Calculated properties

crystal, space group, theory, longitudinal sound velocity vl (polycrystalline average) [km s⁻¹], polycrystalline transverse sound velocity [km s⁻¹], θD from the elastic constants Cij [K]
KGeB3, "R-3m, rhombohedral", "r²SCAN, from the elastic constants", 7.41, 4.69, 638
In2AgAsS2, "I-4m2, tetragonal", "r²SCAN+rVV10, from the elastic constants", 4.04, 1.83, 206
CdAg2SiTe3Se, "P1, triclinic", "r²SCAN+rVV10, from the elastic constants", 3.25, 1.52, 164